DFT results

Within r2SCAN, Y4As2PS (P2/m) is found to have an electric field gradient V_zz at P of 0.58 ×10²¹ V/m², an electric field gradient asymmetry η at the phosphorus nucleus of 0.97, an electric field gradient V_zz at S of 0.83 ×10²¹ V/m², an electric field gradient asymmetry η at the sulfur nucleus of 0.76, an absolute value of the nuclear quadrupole coupling constant of sulfur of 1.39 MHz and a frequency of the uppermost S NQR line of 0.761 MHz.
Within r2SCAN, orthorhombic Ca₂Rh₅Sn₄ (Fmmm, orthorhombic) is found to have an electric field gradient V_zz at Ca of 1.66 ×10²¹ V/m², an electric field gradient asymmetry η at the calcium nucleus of 0.44, an absolute value of the nuclear quadrupole coupling constant of calcium of 1.64 MHz, a frequency of the uppermost Ca NQR line of 0.345 MHz, an electric field gradient V_zz at Sn of -19.4 ×10²¹ V/m² and an electric field gradient asymmetry η at the tin nucleus of 0.63.
Within r2SCAN+rVV10, trigonal Br₆GeRbSc (P312, trigonal) is found to have an electric field gradient V_zz at Rb of -1.68 ×10²¹ V/m², an electric field gradient asymmetry η at the rubidium nucleus of 0.00, an absolute value of the nuclear quadrupole coupling constant of rubidium of 5.44 MHz, a frequency of the uppermost Rb NQR line of 2.72 MHz, an electric field gradient V_zz at Sc of -0.24 ×10²¹ V/m² and an electric field gradient asymmetry η at the scandium nucleus of 0.00.
Within r2SCAN, tetragonal Ag₅La₄Mg (P4/mmm, tetragonal) is found to have an electric field gradient V_zz at Mg of 0.12 ×10²¹ V/m², an electric field gradient asymmetry η at the magnesium nucleus of 0.00, an absolute value of the nuclear quadrupole coupling constant of magnesium of 0.594 MHz and a frequency of the uppermost Mg NQR line of 0.178 MHz.
rhombohedral Cl₆K₂LaRb (R3, rhombohedral) was studied in r2SCAN+rVV10, where its electric field gradient V_zz at Rb equals 1.99 ×10²¹ V/m², its electric field gradient asymmetry η at the rubidium nucleus equals 0.00, its absolute value of the nuclear quadrupole coupling constant of rubidium equals 6.41 MHz, its frequency of the uppermost Rb NQR line equals 3.20 MHz, its electric field gradient V_zz at La equals 1.32 ×10²¹ V/m² and its electric field gradient asymmetry η at the lanthanum nucleus equals 0.00.
Within r2SCAN, cubic La₆Pd₁₃Zn₄ (Im3̄m, cubic) is found to have an electric field gradient V_zz at La of 8.77 ×10²¹ V/m², an electric field gradient asymmetry η at the lanthanum nucleus of 0.00, an absolute value of the nuclear quadrupole coupling constant of lanthanum of 43.7 MHz, a frequency of the uppermost La NQR line of 9.36 MHz, an electric field gradient V_zz at Zn of 8.33 ×10²¹ V/m² and an electric field gradient asymmetry η at the zinc nucleus of 0.00.
CrRh4 (I4/mmm) was studied in r2SCAN, where its electric field gradient V_zz at Cr equals -1.26 ×10²¹ V/m², its electric field gradient asymmetry η at the chromium nucleus equals 0.18, its absolute value of the nuclear quadrupole coupling constant of chromium equals 4.56 MHz and its frequency of the uppermost Cr NQR line equals 2.29 MHz.
monoclinic CsK₃Sn₂Zn₂ (Pm, monoclinic) was studied in r2SCAN, where its electric field gradient V_zz at Cs equals -4.91 ×10²¹ V/m², its electric field gradient asymmetry η at the cesium nucleus equals 0.06, its absolute value of the nuclear quadrupole coupling constant of cesium equals 0.407 MHz, its frequency of the uppermost Cs NQR line equals 0.087 MHz, its electric field gradient V_zz at Zn equals -12.9 ×10²¹ V/m² and its electric field gradient asymmetry η at the zinc nucleus equals 0.26.
Within r2SCAN, HfTi2AlN (Cmcm) is found to have an electric field gradient V_zz at Hf of 29.8 ×10²¹ V/m², an electric field gradient asymmetry η at the hafnium nucleus of 0.06, an absolute value of the nuclear quadrupole coupling constant of hafnium of 2430 MHz, a frequency of the uppermost Hf NQR line of 521 MHz, an electric field gradient V_zz at Ti of 4.07 ×10²¹ V/m² and an electric field gradient asymmetry η at the titanium nucleus of 0.19.
Within r2SCAN, TaRhIrPd (Pmmm) is found to have an electric field gradient V_zz at Ta of 4.59 ×10²¹ V/m², an electric field gradient asymmetry η at the tantalum nucleus of 0.77, an absolute value of the nuclear quadrupole coupling constant of tantalum of 352 MHz, a frequency of the uppermost Ta NQR line of 70.6 MHz, an electric field gradient V_zz at Rh of -3.70 ×10²¹ V/m² and an electric field gradient asymmetry η at the rhodium nucleus of 0.79.
orthorhombic Pb₂RaSe₃ (Immm, orthorhombic) was studied in r2SCAN+rVV10, where its electric field gradient V_zz at Ra equals -16.6 ×10²¹ V/m², its electric field gradient asymmetry η at the radium nucleus equals 0.83, its electric field gradient V_zz at Pb equals 9.42 ×10²¹ V/m² and its electric field gradient asymmetry η at the lead nucleus equals 0.06.
orthorhombic AuSTl (Pmma, orthorhombic) was studied in r2SCAN+rVV10, where its electric field gradient V_zz at Tl equals 18.8 ×10²¹ V/m², its electric field gradient asymmetry η at the thallium nucleus equals 0.18, its electric field gradient V_zz at S equals -8.99 ×10²¹ V/m², its electric field gradient asymmetry η at the sulfur nucleus equals 0.15, its absolute value of the nuclear quadrupole coupling constant of sulfur equals 15.1 MHz and its frequency of the uppermost S NQR line equals 7.57 MHz.